{"formula": "nickel gold oxide NiAuO2", "sg": "P6_3/mmc, No. 194", "xc": "r2SCAN+U", "shear modulus [GPa]": 49.5, "Young's modulus [GPa]": 135, "Poisson ratio": 0.37, "density [g/cm³]": 10.3, "hydrostatic bulk modulus [GPa]": 158, "universal anisotropy index": 2.0}
{"formula": "rhombohedral InSe(0001) with a trigonal BaMg2Bi2(0001) overlayer", "xc": "r2SCAN+rVV10", "work of separation [J/m²]": 0.356, "shortest distance across [Å]": 2.98}